DFT results

[r²SCAN + SOC] ZnTiN2 (zinc titanium nitride) (I-42d, no. 122), electron transport: Seebeck coefficient at 900 K and a carrier concentration of 1e+18 cm⁻³ = -599 μV/K, Seebeck coefficient at 900 K and a carrier concentration of 1e+19 cm⁻³ = -401 μV/K, Seebeck coefficient at 900 K and a carrier concentration of 1e+20 cm⁻³ = -211 μV/K, Seebeck coefficient at 900 K and a carrier concentration of 1e+21 cm⁻³ = -69 μV/K
[HSE06 + SOC] CeHf7O16 (P1, no. 1), hole carriers: Seebeck coefficient at 900 K and a carrier concentration of 1e+18 cm⁻³ = 790 μV/K, Seebeck coefficient at 900 K and a carrier concentration of 1e+19 cm⁻³ = 591 μV/K, Seebeck coefficient at 900 K and a carrier concentration of 1e+20 cm⁻³ = 394 μV/K, Seebeck coefficient at 900 K and a carrier concentration of 1e+21 cm⁻³ = 201 μV/K
[HSE06 + SOC] wurtzite GaSb (P63mc), electrons: Seebeck coefficient at 900 K and a carrier concentration of 1e+18 cm⁻³ = -358 μV/K, Seebeck coefficient at 900 K and a carrier concentration of 1e+19 cm⁻³ = -324 μV/K, Seebeck coefficient at 900 K and a carrier concentration of 1e+20 cm⁻³ = -207 μV/K, Seebeck coefficient at 900 K and a carrier concentration of 1e+21 cm⁻³ = -114 μV/K
[HSE06 + SOC] Bi2GeTe4 (R-3m, no. 166), electron transport: Seebeck coefficient at 900 K and a carrier concentration of 1e+18 cm⁻³ = 53 μV/K, Seebeck coefficient at 900 K and a carrier concentration of 1e+19 cm⁻³ = 4 μV/K, Seebeck coefficient at 900 K and a carrier concentration of 1e+20 cm⁻³ = -131 μV/K
[r²SCAN + SOC] AlSb3Sr3 (Cmce, no. 64), electron transport (remark: The undoped crystal's own electrons and holes change the coefficient by 10 μV/K or more up to 10¹⁹ per cm³ at 900 K, and the second set's often at heavier doping and lower temperature too. Those values hang on the gap, and on giving electrons and holes the same relaxation time. r2SCAN usually makes a gap too narrow. HSE06 gives these bands a gap of 0.83 eV): Seebeck coefficient at 900 K and a carrier concentration of 1e+18 cm⁻³ = -216 μV/K, Seebeck coefficient at 900 K and a carrier concentration of 1e+19 cm⁻³ = -378 μV/K, Seebeck coefficient at 900 K and a carrier concentration of 1e+20 cm⁻³ = -216 μV/K, Seebeck coefficient at 900 K and a carrier concentration of 1e+21 cm⁻³ = -78 μV/K
[HSE06 + SOC] Se4SiZn2 (I-42m, no. 121), electron transport: Seebeck coefficient at 900 K and a carrier concentration of 1e+18 cm⁻³ = -460 μV/K, Seebeck coefficient at 900 K and a carrier concentration of 1e+19 cm⁻³ = -269 μV/K, Seebeck coefficient at 900 K and a carrier concentration of 1e+20 cm⁻³ = -126 μV/K
[HSE06 + SOC] MgO4SnZn (Imma, no. 74), electron transport: Seebeck coefficient at 900 K and a carrier concentration of 1e+18 cm⁻³ = -478 μV/K, Seebeck coefficient at 900 K and a carrier concentration of 1e+19 cm⁻³ = -283 μV/K, Seebeck coefficient at 900 K and a carrier concentration of 1e+20 cm⁻³ = -114 μV/K
[r²SCAN + SOC] O2RbTl (R-3m, no. 166), hole carriers (remark: The undoped crystal's own electrons and holes change the coefficient by 10 μV/K or more up to 10¹⁸ per cm³ at 900 K, and the second set's often at heavier doping and lower temperature too. Those values hang on the gap, and on giving electrons and holes the same relaxation time. r2SCAN usually makes a gap too narrow. HSE06 gives these bands a gap of 2.02 eV): Seebeck coefficient at 900 K and a carrier concentration of 1e+18 cm⁻³ = 766 μV/K, Seebeck coefficient at 900 K and a carrier concentration of 1e+19 cm⁻³ = 710 μV/K, Seebeck coefficient at 900 K and a carrier concentration of 1e+20 cm⁻³ = 514 μV/K, Seebeck coefficient at 900 K and a carrier concentration of 1e+21 cm⁻³ = 317 μV/K
[HSE06 + SOC] O8SrTiV2 (C2/m, no. 12), hole carriers: Seebeck coefficient at 900 K and a carrier concentration of 1e+18 cm⁻³ = 768 μV/K, Seebeck coefficient at 900 K and a carrier concentration of 1e+19 cm⁻³ = 570 μV/K, Seebeck coefficient at 900 K and a carrier concentration of 1e+20 cm⁻³ = 373 μV/K, Seebeck coefficient at 900 K and a carrier concentration of 1e+21 cm⁻³ = 183 μV/K
[HSE06 + SOC] Mg4O9V2 (P-3c1, no. 165), hole carriers: Seebeck coefficient at 900 K and a carrier concentration of 1e+18 cm⁻³ = 809 μV/K, Seebeck coefficient at 900 K and a carrier concentration of 1e+19 cm⁻³ = 611 μV/K, Seebeck coefficient at 900 K and a carrier concentration of 1e+20 cm⁻³ = 413 μV/K, Seebeck coefficient at 900 K and a carrier concentration of 1e+21 cm⁻³ = 218 μV/K
[HSE06 + SOC] Al2BaTe4 (Cccm, no. 66), hole carriers: Seebeck coefficient at 900 K and a carrier concentration of 1e+18 cm⁻³ = 673 μV/K, Seebeck coefficient at 900 K and a carrier concentration of 1e+19 cm⁻³ = 475 μV/K, Seebeck coefficient at 900 K and a carrier concentration of 1e+20 cm⁻³ = 281 μV/K, Seebeck coefficient at 900 K and a carrier concentration of 1e+21 cm⁻³ = 107 μV/K
[HSE06 + SOC] CsMo3Se3 (P63/m, no. 176), hole carriers: Seebeck coefficient at 900 K and a carrier concentration of 1e+18 cm⁻³ = -4 μV/K, Seebeck coefficient at 900 K and a carrier concentration of 1e+19 cm⁻³ = -4 μV/K, Seebeck coefficient at 900 K and a carrier concentration of 1e+20 cm⁻³ = -6 μV/K
[HSE06 + SOC] spinel O4Sc2Zn, hole carriers: Seebeck coefficient at 900 K and a carrier concentration of 1e+18 cm⁻³ = 823 μV/K, Seebeck coefficient at 900 K and a carrier concentration of 1e+19 cm⁻³ = 625 μV/K, Seebeck coefficient at 900 K and a carrier concentration of 1e+20 cm⁻³ = 426 μV/K, Seebeck coefficient at 900 K and a carrier concentration of 1e+21 cm⁻³ = 230 μV/K
[r²SCAN + SOC] aluminate sodalite Al6O12SSr4, hole carriers (remark: The holes are so heavy that they may hop rather than move in bands, which the calculation assumes): Seebeck coefficient at 900 K and a carrier concentration of 1e+18 cm⁻³ = 823 μV/K, Seebeck coefficient at 900 K and a carrier concentration of 1e+19 cm⁻³ = 624 μV/K, Seebeck coefficient at 900 K and a carrier concentration of 1e+20 cm⁻³ = 426 μV/K, Seebeck coefficient at 900 K and a carrier concentration of 1e+21 cm⁻³ = 222 μV/K
[r²SCAN + SOC] Hg2CdS3 (Cc), electrons (remark: The undoped crystal's own electrons and holes change the coefficient by 10 μV/K or more up to 10¹⁸ per cm³ at 600 K and up to 10¹⁸ at 900 K, and the second set's often at heavier doping and lower temperature too. Those values hang on the gap, and on giving electrons and holes the same relaxation time. r2SCAN usually makes a gap too narrow. HSE06 gives these bands a gap of 0.94 eV): Seebeck coefficient at 900 K and a carrier concentration of 1e+18 cm⁻³ = -146 μV/K, Seebeck coefficient at 900 K and a carrier concentration of 1e+19 cm⁻³ = -137 μV/K
[HSE06 + SOC] InPSZn (R3m, no. 160), electron transport: Seebeck coefficient at 900 K and a carrier concentration of 1e+18 cm⁻³ = -409 μV/K, Seebeck coefficient at 900 K and a carrier concentration of 1e+19 cm⁻³ = -220 μV/K, Seebeck coefficient at 900 K and a carrier concentration of 1e+20 cm⁻³ = -81 μV/K
[HSE06 + SOC] Na2C6O4Br2·4H2O (P-1, no. 2), electron transport (remark: The electrons are so heavy that they may hop rather than move in bands, which the calculation assumes): Seebeck coefficient at 900 K and a carrier concentration of 1e+18 cm⁻³ = -744 μV/K, Seebeck coefficient at 900 K and a carrier concentration of 1e+19 cm⁻³ = -545 μV/K, Seebeck coefficient at 900 K and a carrier concentration of 1e+20 cm⁻³ = -346 μV/K, Seebeck coefficient at 900 K and a carrier concentration of 1e+21 cm⁻³ = -137 μV/K
[HSE06 + SOC] forsterite (Mg2SiO4) (Pnma), holes: Seebeck coefficient at 900 K and a carrier concentration of 1e+18 cm⁻³ = 751 μV/K, Seebeck coefficient at 900 K and a carrier concentration of 1e+19 cm⁻³ = 552 μV/K, Seebeck coefficient at 900 K and a carrier concentration of 1e+20 cm⁻³ = 355 μV/K, Seebeck coefficient at 900 K and a carrier concentration of 1e+21 cm⁻³ = 165 μV/K
[HSE06 + SOC] Cu2BeSiSe4 (I-42m), holes: Seebeck coefficient at 900 K and a carrier concentration of 1e+18 cm⁻³ = 678 μV/K, Seebeck coefficient at 900 K and a carrier concentration of 1e+19 cm⁻³ = 480 μV/K, Seebeck coefficient at 900 K and a carrier concentration of 1e+20 cm⁻³ = 292 μV/K, Seebeck coefficient at 900 K and a carrier concentration of 1e+21 cm⁻³ = 142 μV/K
[HSE06 + SOC] ε-hafnium(II) hydride, electron transport: Seebeck coefficient at 900 K and a carrier concentration of 1e+18 cm⁻³ = -17 μV/K, Seebeck coefficient at 900 K and a carrier concentration of 1e+19 cm⁻³ = -17 μV/K, Seebeck coefficient at 900 K and a carrier concentration of 1e+20 cm⁻³ = -17 μV/K, Seebeck coefficient at 900 K and a carrier concentration of 1e+21 cm⁻³ = -21 μV/K
[HSE06 + SOC] BaZr(BO3)2 (barium zirconium borate) (R-3c, no. 167), electron transport: Seebeck coefficient at 900 K and a carrier concentration of 1e+18 cm⁻³ = -700 μV/K, Seebeck coefficient at 900 K and a carrier concentration of 1e+19 cm⁻³ = -502 μV/K, Seebeck coefficient at 900 K and a carrier concentration of 1e+20 cm⁻³ = -307 μV/K, Seebeck coefficient at 900 K and a carrier concentration of 1e+21 cm⁻³ = -135 μV/K
[HSE06 + SOC] AlLaO6Te (P-31c, no. 163), electron transport: Seebeck coefficient at 900 K and a carrier concentration of 1e+18 cm⁻³ = -596 μV/K, Seebeck coefficient at 900 K and a carrier concentration of 1e+19 cm⁻³ = -398 μV/K, Seebeck coefficient at 900 K and a carrier concentration of 1e+20 cm⁻³ = -212 μV/K, Seebeck coefficient at 900 K and a carrier concentration of 1e+21 cm⁻³ = -86 μV/K
[HSE06 + SOC] NaAsF6 (sodium hexafluoroarsenate(V)) (Fm-3m, no. 225), hole carriers (remark: The holes are so heavy that they may hop rather than move in bands, which the calculation assumes): Seebeck coefficient at 900 K and a carrier concentration of 1e+18 cm⁻³ = 911 μV/K, Seebeck coefficient at 900 K and a carrier concentration of 1e+19 cm⁻³ = 713 μV/K, Seebeck coefficient at 900 K and a carrier concentration of 1e+20 cm⁻³ = 514 μV/K, Seebeck coefficient at 900 K and a carrier concentration of 1e+21 cm⁻³ = 315 μV/K
[r²SCAN + SOC] AsNSr2Zn (P21/m, no. 11), electron transport (remark: The undoped crystal's own electrons and holes change the coefficient by 10 μV/K or more up to 10¹⁸ per cm³ at 900 K, and the second set's often at heavier doping and lower temperature too. Those values hang on the gap, and on giving electrons and holes the same relaxation time. r2SCAN usually makes a gap too narrow): Seebeck coefficient at 900 K and a carrier concentration of 1e+18 cm⁻³ = -584 μV/K, Seebeck coefficient at 900 K and a carrier concentration of 1e+19 cm⁻³ = -523 μV/K, Seebeck coefficient at 900 K and a carrier concentration of 1e+20 cm⁻³ = -328 μV/K, Seebeck coefficient at 900 K and a carrier concentration of 1e+21 cm⁻³ = -142 μV/K
[HSE06 + SOC] RbLiBr2 (Cmcm), holes: Seebeck coefficient at 900 K and a carrier concentration of 1e+18 cm⁻³ = 764 μV/K, Seebeck coefficient at 900 K and a carrier concentration of 1e+19 cm⁻³ = 566 μV/K, Seebeck coefficient at 900 K and a carrier concentration of 1e+20 cm⁻³ = 367 μV/K, Seebeck coefficient at 900 K and a carrier concentration of 1e+21 cm⁻³ = 170 μV/K
[r²SCAN + SOC] CaO2Zn (P3121, no. 152), hole carriers (remark: The holes are so heavy that they may hop rather than move in bands, which the calculation assumes): Seebeck coefficient at 900 K and a carrier concentration of 1e+18 cm⁻³ = 888 μV/K, Seebeck coefficient at 900 K and a carrier concentration of 1e+19 cm⁻³ = 690 μV/K, Seebeck coefficient at 900 K and a carrier concentration of 1e+20 cm⁻³ = 491 μV/K, Seebeck coefficient at 900 K and a carrier concentration of 1e+21 cm⁻³ = 293 μV/K
[r²SCAN + SOC] K5CuSb2 (R-3m), electrons: Seebeck coefficient at 900 K and a carrier concentration of 1e+18 cm⁻³ = -583 μV/K, Seebeck coefficient at 900 K and a carrier concentration of 1e+19 cm⁻³ = -392 μV/K, Seebeck coefficient at 900 K and a carrier concentration of 1e+20 cm⁻³ = -236 μV/K, Seebeck coefficient at 900 K and a carrier concentration of 1e+21 cm⁻³ = -103 μV/K
[HSE06 + SOC] BaGaLaS4 (P21/m, no. 11), hole carriers: Seebeck coefficient at 900 K and a carrier concentration of 1e+18 cm⁻³ = 661 μV/K, Seebeck coefficient at 900 K and a carrier concentration of 1e+19 cm⁻³ = 463 μV/K, Seebeck coefficient at 900 K and a carrier concentration of 1e+20 cm⁻³ = 267 μV/K, Seebeck coefficient at 900 K and a carrier concentration of 1e+21 cm⁻³ = 90 μV/K
[HSE06 + SOC] ordered CdTe0.75Se0.25 (P-43m, no. 215), hole carriers: Seebeck coefficient at 900 K and a carrier concentration of 1e+18 cm⁻³ = 626 μV/K, Seebeck coefficient at 900 K and a carrier concentration of 1e+19 cm⁻³ = 430 μV/K, Seebeck coefficient at 900 K and a carrier concentration of 1e+20 cm⁻³ = 240 μV/K, Seebeck coefficient at 900 K and a carrier concentration of 1e+21 cm⁻³ = 95 μV/K
[r²SCAN + SOC] ordered Hg0.5Cd0.5Te (Cm, no. 8), hole carriers (remark: The undoped crystal's own electrons and holes change the coefficient by 10 μV/K or more up to 10¹⁸ per cm³ at 300 K, up to 10¹⁹ at 600 K and up to 10¹⁹ at 900 K, and the second set's often at heavier doping and lower temperature too. Those values, of which some even have their sign reversed, hang on the gap, and on giving electrons and holes the same relaxation time. r2SCAN usually makes a gap too narrow. HSE06 gives these bands a gap of 0.46 eV): Seebeck coefficient at 900 K and a carrier concentration of 1e+18 cm⁻³ = -69 μV/K, Seebeck coefficient at 900 K and a carrier concentration of 1e+19 cm⁻³ = 86 μV/K, Seebeck coefficient at 900 K and a carrier concentration of 1e+20 cm⁻³ = 207 μV/K, Seebeck coefficient at 900 K and a carrier concentration of 1e+21 cm⁻³ = 79 μV/K
[HSE06 + SOC] Ca4GeN4 (P21/c, no. 14), electron transport: Seebeck coefficient at 900 K and a carrier concentration of 1e+18 cm⁻³ = -516 μV/K, Seebeck coefficient at 900 K and a carrier concentration of 1e+19 cm⁻³ = -320 μV/K, Seebeck coefficient at 900 K and a carrier concentration of 1e+20 cm⁻³ = -142 μV/K
[HSE06 + SOC] GeO3Sn (R-3, no. 148), electron transport: Seebeck coefficient at 900 K and a carrier concentration of 1e+18 cm⁻³ = -732 μV/K, Seebeck coefficient at 900 K and a carrier concentration of 1e+19 cm⁻³ = -534 μV/K, Seebeck coefficient at 900 K and a carrier concentration of 1e+20 cm⁻³ = -335 μV/K, Seebeck coefficient at 900 K and a carrier concentration of 1e+21 cm⁻³ = -140 μV/K